DFT results

Sc2IrAgC (space group P4/mmm) / r²SCAN / average interband dielectric loss factor ε″ over the 800–2500 nm band: 30
rhombohedral calcium silver antimonide (CaAg4Sb2) (space group R-3m, rhombohedral) / r²SCAN / average interband dielectric loss factor ε″ over the 800–2500 nm band: 4.2
tetragonal Ti5Ir3 intermetallic (space group P4/mmm, tetragonal) / r²SCAN / average interband dielectric loss factor ε″ over the 800–2500 nm band: 41
hexagonal Mn3Ti3SiAs2 (space group P-62m, hexagonal) / r²SCAN / average interband dielectric loss factor ε″ over the 800–2500 nm band: 31
rhombohedral copper tin sulfide (Cu4Sn2S5) (space group R-3m, rhombohedral) / r²SCAN / average interband dielectric loss factor ε″ over the 800–2500 nm band: 13
tetragonal lithium barium mercury antimonide (Li3Ba2HgSb4) (space group P-4m2, tetragonal) / r²SCAN+rVV10 / average interband dielectric loss factor ε″ over the 800–2500 nm band: 3.7
orthorhombic Ni2Pt2Cu intermetallic (space group Immm, orthorhombic) / r²SCAN / average interband dielectric loss factor ε″ over the 800–2500 nm band: 60
HfZr3Rh2 (space group P4mm) / r²SCAN / average interband dielectric loss factor ε″ over the 800–2500 nm band: 39
monoclinic Ba2MgIn2 intermetallic (space group C2/m, monoclinic) / r²SCAN / average interband dielectric loss factor ε″ over the 800–2500 nm band: 24
orthorhombic lanthanum scandium silicide (La3ScSi2) (space group Immm, orthorhombic) / r²SCAN / average interband dielectric loss factor ε″ over the 800–2500 nm band: 28
hexagonal YIn2 intermetallic (space group P6/mmm, hexagonal) / r²SCAN / average interband dielectric loss factor ε″ over the 800–2500 nm band: 33
rhombohedral strontium lanthanum magnesium telluride (Sr3La3MgTe8) (space group R-3m, rhombohedral) / r²SCAN+rVV10 / average interband dielectric loss factor ε″ over the 800–2500 nm band: 0.47
MgZr2Pd9 (space group P4/mmm) / r²SCAN / average interband dielectric loss factor ε″ over the 800–2500 nm band: 14
tetragonal lanthanum scandium arsenide (LaScAs) (space group P4/nmm, tetragonal) / r²SCAN+rVV10 / average interband dielectric loss factor ε″ over the 800–2500 nm band: 21
VW5Mo6 (space group Immm) / r²SCAN / average interband dielectric loss factor ε″ over the 800–2500 nm band: 27
La6GeSe2S3 (space group C2/m) / r²SCAN+rVV10 / average interband dielectric loss factor ε″ over the 800–2500 nm band: 10
tetragonal ScZr4 intermetallic (space group I4/m, tetragonal) / r²SCAN / average interband dielectric loss factor ε″ over the 800–2500 nm band: 40
Ba2AuGa3Al4 (space group P-4m2) / r²SCAN / average interband dielectric loss factor ε″ over the 800–2500 nm band: 29
orthorhombic LaRuSn2 intermetallic (space group Cmcm, orthorhombic) / r²SCAN / average interband dielectric loss factor ε″ over the 800–2500 nm band: 26
orthorhombic HfNbMo4 intermetallic (space group Cmmm, orthorhombic) / r²SCAN / average interband dielectric loss factor ε″ over the 800–2500 nm band: 41
La2Pd17 (space group R-3m) / r²SCAN / average interband dielectric loss factor ε″ over the 800–2500 nm band: 47
tetragonal Y2Ir3PtAl4 intermetallic (space group P-4m2, tetragonal) / r²SCAN / average interband dielectric loss factor ε″ over the 800–2500 nm band: 33
tetragonal Ag4AsSe5 (space group I4, tetragonal) / r²SCAN / average interband dielectric loss factor ε″ over the 800–2500 nm band: 27
Cu6Au8Ga (space group R-3) / r²SCAN / average interband dielectric loss factor ε″ over the 800–2500 nm band: 42
tetragonal lanthanum osmium silicide (LaOsSi) (space group P4/nmm, tetragonal) / r²SCAN / average interband dielectric loss factor ε″ over the 800–2500 nm band: 17
Ti4Mn5Al (space group P4/mmm) / r²SCAN / average interband dielectric loss factor ε″ over the 800–2500 nm band: 41
tetragonal GaIr2Ti2Li2Si (space group P-4m2, tetragonal) / r²SCAN / average interband dielectric loss factor ε″ over the 800–2500 nm band: 1.8
tetragonal scandium niobium germanide (ScNbGe) (space group P4/nmm, tetragonal) / r²SCAN / average interband dielectric loss factor ε″ over the 800–2500 nm band: 21
rhombohedral LaCuGaAl intermetallic (space group R3m, rhombohedral) / r²SCAN / average interband dielectric loss factor ε″ over the 800–2500 nm band: 21
MgPdAg (space group P63/mmc) / r²SCAN / average interband dielectric loss factor ε″ over the 800–2500 nm band: 10
tetragonal Sr3In intermetallic (space group P4/mmm, tetragonal) / r²SCAN / average interband dielectric loss factor ε″ over the 800–2500 nm band: 29
tetragonal ScAu8 intermetallic (space group I4/mmm, tetragonal) / r²SCAN / average interband dielectric loss factor ε″ over the 800–2500 nm band: 47